Computed values

compound & theory & remark & work of separation [J m⁻²] \\
\hline
CoGe$_{2}$ (201) grown on rhombohedral LaAlO$_{3}$ (10$\bar{1}$4) & r²SCAN+rVV10 & this method failed a lab check: work of separation & 0.82 \\